Compound  Symmetry  System  Theory  Remark  Result
Bi₄ScSbTe₉  Cm  two-dimensional (2D) nanosheet, 1 monolayer  rVV10  -  cleavage energy 0.4 J/m^2
non-crystalline Hf₀.₇₆Ti₀.₁₃La₀.₁₁O₁.₉₄₅  -  -  r2SCAN+rVV10  a learned potential made the glass  specific heat capacity in the harmonic approximation at 100 K 0.126 kJ/(kg K); specific heat capacity in the harmonic approximation at 150 K 0.187 kJ/(kg K); specific heat capacity in the harmonic approximation at 200 K 0.235 kJ/(kg K); specific heat capacity in the harmonic approximation at 250 K 0.271 kJ/(kg K); specific heat capacity in the harmonic approximation at room temperature 0.297 kJ/(kg K); specific heat capacity in the harmonic approximation at 400 K 0.331 kJ/(kg K)
delafossite silver indium oxide  R3̄m  -  r2SCAN  -  direction-averaged coefficient of linear thermal expansion (CLTE) at room temperature 6.3 ×10⁻⁶ K⁻¹; average linear CTE (300–1000 K) 7.5 ×10⁻⁶ K⁻¹; direction-averaged linear thermal expansivity at room temperature from a full quasi-harmonic calculation 6.5 ×10⁻⁶ K⁻¹; average Gruneisen parameter at room temperature 0.98; thermal pressure coefficient γ_V at room temperature 2.3 MPa/K; zero-point volume expansion 0.63 % of volume
Ag5Al  P-62m  -  r2SCAN  -  V_zz at the Al nucleus 0.05 ×10²¹ V/m²; electric field gradient asymmetry η at the aluminum nucleus 0.00; magnitude of the Al quadrupole coupling constant 0.172 MHz; frequency of the uppermost Al NQR line 0.052 MHz
Zn₃NiY₄  P4/mmm  -  r2SCAN  -  PDOS(E_F) of yttrium 4d orbitals per eV per atom of Y 1.01; PDOS(E_F) of nickel 3d orbitals per eV per atom of Ni 0.37; PDOS(E_F) of zinc 3d orbitals per eV per atom of Zn 0.019
Al₂GaN₃  Cm  nitrogen-on-aluminum antisite, Wyckoff site 2a, x = 0.67, y = 0, z = 0.33  r2SCAN with HSE06 band edges  further charges may be stable  luminescence band width at room temperature for capture of an electron by the defect with charge +1 0.58 eV
rhombohedral Y2Fe17  R-3m  -  r2SCAN  -  PDOS(E_F) of yttrium 4d orbitals per eV per atom of Y 0.34; PDOS(E_F) of iron 3d orbitals per eV per atom of Fe 0.40
Ru₂CoSr₆O₁₂  C2/m  -  r2SCAN+U  -  Sr root mean square displacement (1D RMSD) at 0 K 0.040 Å; Co root mean square displacement (1D RMSD) at 0 K 0.038 Å; Ru root mean square displacement (1D RMSD) at 0 K 0.030 Å; O root mean square displacement (1D RMSD) at 0 K 0.061 Å